LaAg(CO3)2 (C2/c), free carriers (electrons); HSE06 + SOC; Seebeck coefficient α for a doping density of 1e+18/cm³ at 300 K: -470 uV/K; Seebeck coefficient α for a doping density of 1e+19/cm³ at 300 K: -275 uV/K; Seebeck coefficient α for a doping density of 1e+20/cm³ at 300 K: -108 uV/K; Seebeck coefficient α for a doping density of 1e+21/cm³ at 300 K: -23 uV/K
Y2SnF8 (C2/m), free carriers (electrons); HSE06 + SOC; Seebeck coefficient α for a doping density of 1e+18/cm³ at 300 K: -531 uV/K; Seebeck coefficient α for a doping density of 1e+19/cm³ at 300 K: -335 uV/K; Seebeck coefficient α for a doping density of 1e+20/cm³ at 300 K: -154 uV/K; Seebeck coefficient α for a doping density of 1e+21/cm³ at 300 K: -63 uV/K
Ba2SrB6O12 (R-3c), mobile holes (h⁺); HSE06 + SOC; Seebeck coefficient α for a doping density of 1e+18/cm³ at 300 K: 716 uV/K; Seebeck coefficient α for a doping density of 1e+19/cm³ at 300 K: 517 uV/K; Seebeck coefficient α for a doping density of 1e+20/cm³ at 300 K: 318 uV/K; Seebeck coefficient α for a doping density of 1e+21/cm³ at 300 K: 114 uV/K
Sr2Zr3O8 (C2/m), free carriers (electrons); HSE06 + SOC; Seebeck coefficient α for a doping density of 1e+18/cm³ at 300 K: -540 uV/K; Seebeck coefficient α for a doping density of 1e+19/cm³ at 300 K: -344 uV/K; Seebeck coefficient α for a doping density of 1e+20/cm³ at 300 K: -161 uV/K; Seebeck coefficient α for a doping density of 1e+21/cm³ at 300 K: -51 uV/K
alpha-SnO (P4/nmm), electrons; r²SCAN + SOC (remark: The undoped crystal's own electrons and holes change the coefficient by 10 μV/K or more up to 10¹⁹ per cm³ at 300 K, up to 10¹⁹ at 600 K and up to 10²⁰ at 900 K, and the second set's often at heavier doping and lower temperature too. Those values hang on the gap, and on giving electrons and holes the same relaxation time. r2SCAN usually makes a gap too narrow. HSE06 gives these bands a gap of 0.27 eV); Seebeck coefficient α for a doping density of 1e+18/cm³ at 300 K: -114 uV/K; Seebeck coefficient α for a doping density of 1e+19/cm³ at 300 K: -138 uV/K; Seebeck coefficient α for a doping density of 1e+20/cm³ at 300 K: -64 uV/K
Sr2Zn2As3 (C2/m), free carriers (electrons); r²SCAN + SOC (remark: The undoped crystal's own electrons and holes change the coefficient by 10 μV/K or more up to 10¹⁹ per cm³ at 600 K and up to 10²⁰ at 900 K, and the second set's often at heavier doping and lower temperature too. Those values hang on the gap, and on giving electrons and holes the same relaxation time. r2SCAN usually makes a gap too narrow. HSE06 gives these bands a gap of 0.65 eV); Seebeck coefficient α for a doping density of 1e+18/cm³ at 300 K: -422 uV/K; Seebeck coefficient α for a doping density of 1e+19/cm³ at 300 K: -238 uV/K; Seebeck coefficient α for a doping density of 1e+20/cm³ at 300 K: -93 uV/K
Nb3S5 (P1), electrons; r²SCAN + SOC (remark: The undoped crystal's own electrons and holes change the coefficient by 10 μV/K or more up to 10²¹ per cm³ at 300 K, up to 10²¹ at 600 K and up to 10²¹ at 900 K, and the second set's often at heavier doping and lower temperature too. Those values, of which some even have their sign reversed, hang on the overlap, and on giving electrons and holes the same relaxation time. r2SCAN can close a real gap. HSE06 gives these bands no gap); Seebeck coefficient α for a doping density of 1e+18/cm³ at 300 K: 29 uV/K; Seebeck coefficient α for a doping density of 1e+19/cm³ at 300 K: 25 uV/K; Seebeck coefficient α for a doping density of 1e+20/cm³ at 300 K: -6 uV/K; Seebeck coefficient α for a doping density of 1e+21/cm³ at 300 K: -39 uV/K
BaMg2Hf2O7 (I4/mmm), mobile holes (h⁺); HSE06 + SOC; Seebeck coefficient α for a doping density of 1e+18/cm³ at 300 K: 649 uV/K; Seebeck coefficient α for a doping density of 1e+19/cm³ at 300 K: 451 uV/K; Seebeck coefficient α for a doping density of 1e+20/cm³ at 300 K: 256 uV/K; Seebeck coefficient α for a doping density of 1e+21/cm³ at 300 K: 79 uV/K
Nb3TeI7 (P3m1), holes; r²SCAN + SOC (remark: The undoped crystal's own electrons and holes change the coefficient by 10 μV/K or more up to 10¹⁹ per cm³ at 600 K and up to 10²⁰ at 900 K, and the second set's often at heavier doping and lower temperature too. Those values, of which some even have their sign reversed, hang on the gap, and on giving electrons and holes the same relaxation time. r2SCAN usually makes a gap too narrow. HSE06 gives these bands a gap of 1.08 eV); Seebeck coefficient α for a doping density of 1e+18/cm³ at 300 K: 617 uV/K; Seebeck coefficient α for a doping density of 1e+19/cm³ at 300 K: 422 uV/K; Seebeck coefficient α for a doping density of 1e+20/cm³ at 300 K: 246 uV/K; Seebeck coefficient α for a doping density of 1e+21/cm³ at 300 K: 118 uV/K
BaIn2Te4 (Cccm), electrons; HSE06 + SOC; Seebeck coefficient α for a doping density of 1e+18/cm³ at 300 K: -330 uV/K; Seebeck coefficient α for a doping density of 1e+19/cm³ at 300 K: -151 uV/K; Seebeck coefficient α for a doping density of 1e+20/cm³ at 300 K: -65 uV/K
NaClO3 (P213), electrons; r²SCAN + SOC (remark: The electrons are so heavy that they may hop rather than move in bands, which the calculation assumes); Seebeck coefficient α for a doping density of 1e+18/cm³ at 300 K: -812 uV/K; Seebeck coefficient α for a doping density of 1e+19/cm³ at 300 K: -613 uV/K; Seebeck coefficient α for a doping density of 1e+20/cm³ at 300 K: -415 uV/K; Seebeck coefficient α for a doping density of 1e+21/cm³ at 300 K: -215 uV/K
Cs2RbBiF6 (Fm-3m), mobile holes (h⁺); HSE06 + SOC; Seebeck coefficient α for a doping density of 1e+18/cm³ at 300 K: 682 uV/K; Seebeck coefficient α for a doping density of 1e+19/cm³ at 300 K: 483 uV/K; Seebeck coefficient α for a doping density of 1e+20/cm³ at 300 K: 288 uV/K; Seebeck coefficient α for a doping density of 1e+21/cm³ at 300 K: 114 uV/K
potassium tetrafluoroaurate(III) (I4/mcm), mobile holes (h⁺); r²SCAN + SOC (remark: The holes are so heavy that they may hop rather than move in bands, which the calculation assumes); Seebeck coefficient α for a doping density of 1e+18/cm³ at 300 K: 813 uV/K; Seebeck coefficient α for a doping density of 1e+19/cm³ at 300 K: 614 uV/K; Seebeck coefficient α for a doping density of 1e+20/cm³ at 300 K: 416 uV/K; Seebeck coefficient α for a doping density of 1e+21/cm³ at 300 K: 220 uV/K
Ge4Te3Se (R3m), electrons; r²SCAN + SOC (remark: The undoped crystal's own electrons and holes change the coefficient by 10 μV/K or more up to 10¹⁸ per cm³ at 300 K, up to 10¹⁹ at 600 K and up to 10²⁰ at 900 K, and the second set's often at heavier doping and lower temperature too. Those values, of which some even have their sign reversed, hang on the gap, and on giving electrons and holes the same relaxation time. r2SCAN usually makes a gap too narrow. HSE06 gives these bands a gap of 0.42 eV); Seebeck coefficient α for a doping density of 1e+18/cm³ at 300 K: -406 uV/K; Seebeck coefficient α for a doping density of 1e+19/cm³ at 300 K: -223 uV/K; Seebeck coefficient α for a doping density of 1e+20/cm³ at 300 K: -61 uV/K; Seebeck coefficient α for a doping density of 1e+21/cm³ at 300 K: -44 uV/K
Hg2CdO2(SO4) (P-1), free carriers (electrons); r²SCAN + SOC; Seebeck coefficient α for a doping density of 1e+18/cm³ at 300 K: -408 uV/K; Seebeck coefficient α for a doping density of 1e+19/cm³ at 300 K: -217 uV/K; Seebeck coefficient α for a doping density of 1e+20/cm³ at 300 K: -71 uV/K
Ba(BF4)(PF6) (P-62m), free carriers (electrons); HSE06 + SOC; Seebeck coefficient α for a doping density of 1e+18/cm³ at 300 K: -432 uV/K; Seebeck coefficient α for a doping density of 1e+19/cm³ at 300 K: -239 uV/K; Seebeck coefficient α for a doping density of 1e+20/cm³ at 300 K: -82 uV/K
Ca3SnH2 (Cmcm), mobile holes (h⁺); HSE06 + SOC; Seebeck coefficient α for a doping density of 1e+18/cm³ at 300 K: 450 uV/K; Seebeck coefficient α for a doping density of 1e+19/cm³ at 300 K: 258 uV/K; Seebeck coefficient α for a doping density of 1e+20/cm³ at 300 K: 101 uV/K; Seebeck coefficient α for a doping density of 1e+21/cm³ at 300 K: 65 uV/K
Au2P3 (C2/m), electrons; r²SCAN + SOC (remark: The undoped crystal's own electrons and holes change the coefficient by 10 μV/K or more up to 10¹⁹ per cm³ at 300 K, up to 10²⁰ at 600 K and up to 10²⁰ at 900 K, and the second set's often at heavier doping and lower temperature too. Those values, of which some even have their sign reversed, hang on the overlap, and on giving electrons and holes the same relaxation time. r2SCAN can close a real gap. HSE06 gives these bands no gap); Seebeck coefficient α for a doping density of 1e+18/cm³ at 300 K: 8 uV/K; Seebeck coefficient α for a doping density of 1e+19/cm³ at 300 K: 5 uV/K; Seebeck coefficient α for a doping density of 1e+20/cm³ at 300 K: -23 uV/K; Seebeck coefficient α for a doping density of 1e+21/cm³ at 300 K: -25 uV/K
Ca2MoO5 (C2), free carriers (electrons); HSE06 + SOC (remark: The electrons are so heavy that they may hop rather than move in bands, which the calculation assumes); Seebeck coefficient α for a doping density of 1e+18/cm³ at 300 K: -740 uV/K; Seebeck coefficient α for a doping density of 1e+19/cm³ at 300 K: -542 uV/K; Seebeck coefficient α for a doping density of 1e+20/cm³ at 300 K: -349 uV/K; Seebeck coefficient α for a doping density of 1e+21/cm³ at 300 K: -180 uV/K
Ca2TiO4 (Fddd), mobile holes (h⁺); r²SCAN + SOC; Seebeck coefficient α for a doping density of 1e+18/cm³ at 300 K: 719 uV/K; Seebeck coefficient α for a doping density of 1e+19/cm³ at 300 K: 522 uV/K; Seebeck coefficient α for a doping density of 1e+20/cm³ at 300 K: 328 uV/K; Seebeck coefficient α for a doping density of 1e+21/cm³ at 300 K: 153 uV/K
lanthanum gallium oxide (Imma), mobile holes (h⁺); HSE06 + SOC; Seebeck coefficient α for a doping density of 1e+18/cm³ at 300 K: 739 uV/K; Seebeck coefficient α for a doping density of 1e+19/cm³ at 300 K: 542 uV/K; Seebeck coefficient α for a doping density of 1e+20/cm³ at 300 K: 349 uV/K; Seebeck coefficient α for a doping density of 1e+21/cm³ at 300 K: 177 uV/K
P4ON6 (Pnnm), free carriers (electrons); r²SCAN + SOC; Seebeck coefficient α for a doping density of 1e+18/cm³ at 300 K: -565 uV/K; Seebeck coefficient α for a doping density of 1e+19/cm³ at 300 K: -367 uV/K; Seebeck coefficient α for a doping density of 1e+20/cm³ at 300 K: -175 uV/K; Seebeck coefficient α for a doping density of 1e+21/cm³ at 300 K: -45 uV/K
Ta3Sb (Pm-3n), electrons; r²SCAN + SOC (remark: The undoped crystal's own electrons and holes change the coefficient by 10 μV/K or more up to 10²¹ per cm³ at 300 K, up to 10²¹ at 600 K and up to 10²¹ at 900 K, and the second set's often at heavier doping and lower temperature too. Those values, of which some even have their sign reversed, hang on the overlap, and on giving electrons and holes the same relaxation time. HSE06 gives these bands no gap); Seebeck coefficient α for a doping density of 1e+18/cm³ at 300 K: 6 uV/K; Seebeck coefficient α for a doping density of 1e+19/cm³ at 300 K: 5 uV/K; Seebeck coefficient α for a doping density of 1e+20/cm³ at 300 K: 4 uV/K; Seebeck coefficient α for a doping density of 1e+21/cm³ at 300 K: -12 uV/K
zinc metagermanate ilmenite, free carriers (electrons); HSE06 + SOC; Seebeck coefficient α for a doping density of 1e+18/cm³ at 300 K: -326 uV/K; Seebeck coefficient α for a doping density of 1e+19/cm³ at 300 K: -145 uV/K; Seebeck coefficient α for a doping density of 1e+20/cm³ at 300 K: -38 uV/K
calcium gallogermanate (C2), mobile holes (h⁺); r²SCAN + SOC (remark: The holes are so heavy that they may hop rather than move in bands, which the calculation assumes); Seebeck coefficient α for a doping density of 1e+18/cm³ at 300 K: 747 uV/K; Seebeck coefficient α for a doping density of 1e+19/cm³ at 300 K: 548 uV/K; Seebeck coefficient α for a doping density of 1e+20/cm³ at 300 K: 349 uV/K; Seebeck coefficient α for a doping density of 1e+21/cm³ at 300 K: 146 uV/K
Li2BeH4 (P21/c), electrons; HSE06 + SOC; Seebeck coefficient α for a doping density of 1e+18/cm³ at 300 K: -450 uV/K; Seebeck coefficient α for a doping density of 1e+19/cm³ at 300 K: -257 uV/K; Seebeck coefficient α for a doping density of 1e+20/cm³ at 300 K: -98 uV/K; Seebeck coefficient α for a doping density of 1e+21/cm³ at 300 K: -24 uV/K
guanidinium tribromocadmate (C2/c), free carriers (electrons); r²SCAN + SOC; Seebeck coefficient α for a doping density of 1e+18/cm³ at 300 K: -399 uV/K; Seebeck coefficient α for a doping density of 1e+19/cm³ at 300 K: -209 uV/K; Seebeck coefficient α for a doping density of 1e+20/cm³ at 300 K: -67 uV/K
Ga2Te2Se (Cc), free carriers (electrons); HSE06 + SOC; Seebeck coefficient α for a doping density of 1e+18/cm³ at 300 K: -387 uV/K; Seebeck coefficient α for a doping density of 1e+19/cm³ at 300 K: -200 uV/K; Seebeck coefficient α for a doping density of 1e+20/cm³ at 300 K: -110 uV/K; Seebeck coefficient α for a doping density of 1e+21/cm³ at 300 K: -66 uV/K
C14H26CdN2O12 (P-1), free carriers (electrons); r²SCAN + SOC (remark: The electrons are so heavy that they may hop rather than move in bands, which the calculation assumes); Seebeck coefficient α for a doping density of 1e+18/cm³ at 300 K: -699 uV/K; Seebeck coefficient α for a doping density of 1e+19/cm³ at 300 K: -500 uV/K; Seebeck coefficient α for a doping density of 1e+20/cm³ at 300 K: -301 uV/K; Seebeck coefficient α for a doping density of 1e+21/cm³ at 300 K: -95 uV/K
Sc2VO4(AsO4) (I-4m2), mobile holes (h⁺); HSE06 + SOC; Seebeck coefficient α for a doping density of 1e+18/cm³ at 300 K: 666 uV/K; Seebeck coefficient α for a doping density of 1e+19/cm³ at 300 K: 468 uV/K; Seebeck coefficient α for a doping density of 1e+20/cm³ at 300 K: 274 uV/K; Seebeck coefficient α for a doping density of 1e+21/cm³ at 300 K: 109 uV/K
yttrium digermanate (P43212), free carriers (electrons); HSE06 + SOC; Seebeck coefficient α for a doping density of 1e+18/cm³ at 300 K: -393 uV/K; Seebeck coefficient α for a doping density of 1e+19/cm³ at 300 K: -204 uV/K; Seebeck coefficient α for a doping density of 1e+20/cm³ at 300 K: -64 uV/K
W3MoSe8 (P-6m2), free carriers (electrons); HSE06 + SOC; Seebeck coefficient α for a doping density of 1e+18/cm³ at 300 K: -536 uV/K; Seebeck coefficient α for a doping density of 1e+19/cm³ at 300 K: -343 uV/K; Seebeck coefficient α for a doping density of 1e+20/cm³ at 300 K: -171 uV/K; Seebeck coefficient α for a doping density of 1e+21/cm³ at 300 K: -47 uV/K